DFT results

r2SCAN gives Y2Ni4SnGe3 in P-4m2 a DOS at EF with SOC of 0.55 per eV per atom.

r2SCAN gives Ca3Ni4Sn2 in C2/m a C11 of 89.8 GPa, a C12 of 39.4 GPa, a C13 of 46.5 GPa, a C22 of 150 GPa, a C23 of 64.5 GPa and a C33 of 122 GPa.

r2SCAN predicts that non-crystalline FeCoP (atomic ratio Fe:Co:P = 60:20:20) (remark: a learned potential made the glass; some cells are partly ordered) has a harmonic specific heat at 500 K of 0.467 J/g·K and a harmonic specific heat at 600 K of 0.472 J/g·K.

PBEsol predicts that Cu3Sn in P6_3/mmc (+2% (0001) biaxial strain, out-of-plane dimension fixed) has a lowest zone-centre optic mode frequency (negative when imaginary) of 78.50 cm^-1.

r²SCAN+rVV10 gives Cd9Ga4Te11 (010) in Pmm2 (remark: perhaps lowered by a distortion) a specific surface energy of 0.42 J/m2.

r²SCAN+rVV10 predicts that CdB3O3(OH)5·H2O in P-1 has a principal EFG component Vzz at the Cd site of 3.43 ×10²¹ V/m² and a η of the EFG at Cd of 0.65.

r²SCAN with spin–orbit coupling predicts that MnPd7Bi2As2 in I4/mmm has a magnetic polarization J (spin only) of 0.22 T.

r2SCAN predicts that Cu2ZnSnS4 in I-4 has a conduction-band effective mass parallel to the ab plane of 0.14 mₑ and an electron effective mass me* along the c direction of 0.14 mₑ.

r²SCAN with spin–orbit coupling gives valence-band holes in SrYCuTeS2 in Cmcm (remark: The undoped crystal's own electrons and holes change the coefficient by 10 μV/K or more up to 10¹⁸ per cm³ at 900 K, and the second set's often at heavier doping and lower temperature too. Those values hang on the gap, and on giving electrons and holes the same relaxation time. r2SCAN usually makes a gap too narrow. HSE06 gives these bands a gap of 1.42 eV) a S at carrier concentration 1e+18 cm⁻³ and T = 300 K of 531 uV/K, a S at carrier concentration 1e+19 cm⁻³ and T = 300 K of 333 uV/K, a S at carrier concentration 1e+20 cm⁻³ and T = 300 K of 139 uV/K and a S at carrier concentration 1e+21 cm⁻³ and T = 300 K of 18 uV/K.

r²SCAN+rVV10 gives LiAg2AsSe4 in I-4 a shortest As–Se bond length of 2.35 Å, a shortest Li–Se bond length of 2.49 Å and a shortest Ag–Se bond length of 2.60 Å.

r2SCAN predicts that BaAu6Sn8 in R-3 has a formation energy per atom of -0.16 eV per atom.

r2SCAN predicts that Zr2PdBe2 in P4/mbm has an ε1 at 633 nm of -2.6 and an imaginary part of the dielectric function at 633 nm of 25.

r2SCAN gives GeSi in Pmma a shear modulus of elasticity of 62.8 GPa, a Young's modulus E of 151 GPa, a ν of 0.20, a density of 3.91 g/cm^3, a bulk modulus B of 84.4 GPa and a universal anisotropic index of 0.26.

r2SCAN gives Mg2Ir5AlB2 in P4/mbm a volume-normalized absorption cross section of a small nanosphere in water (400–700 nm) of 16 μm²/μm³ and a volume-normalized absorption cross section of a small nanosphere in water (700–1350 nm) of 9.1 μm²/μm³.

r2SCAN gives Ba2ZnCoO2Te2 in P3m1 an asymptotic Curie temperature of -172 K.

r2SCAN gives TaMo2W3Al2 in C2 (-1% biaxial strain in the (001) plane) a volume of 15.4 Å^3/atom.

r²SCAN with HSE06 band edges gives Mg_Ga in GaAl7O12 in R-3 (remark: further charges may be stable) an acceptor level (0/-) above Ev of 1.52 eV and an acceptor level (0/-) below Ec of 5.88 eV.

r2SCAN gives AgCu2RuF8 in P-1 a μ0M of 0.22 T.

r2SCAN gives MgPtAl2O6 in P-1 a shear modulus of elasticity of 116 GPa and a Young's modulus E of 295 GPa.

r²SCAN+rVV10 gives Ca6Se5S in C2/m (for T = 300 K) a frequency ω at which the normalized cumulative κL reaches 50% of 63 cm^-1 and a frequency ω at which the normalized cumulative κL reaches 90% of 125 cm^-1.

r²SCAN+rVV10 with HSE06 band edges gives CdAs2(100) on top of Ge2As2Te5(0001) a valence band lineup (CdAs2 measured from Ge2As2Te5) of 0.21 eV and a conduction band lineup (CdAs2 measured from Ge2As2Te5) of 0.67 eV.

PBEsol predicts that a neutral C interstitial in Y7Pt3 in P63mc (40-atom cell, Pt-rich) has a ΔEf of -0.28 eV.

r²SCAN+rVV10 predicts that Lu5Au2Te2 in Cmce has a plasma energy of 1.60 eV, a vF,rms of 1.83 ×10⁵ m/s, a bulk resistivity × electron mean free path of 38.5 ×10⁻¹⁶ Ω m², an ωp,min of 0.95 eV, a max. plasma freq. of 1.95 eV and a ρλ product along the best axis of 26.5 ×10⁻¹⁶ Ω m².

r²SCAN and HSE06 predicts that Sr2MnMoN4 in Pmmn has a maximum polar LO phonon wavenumber of 894 cm^-1.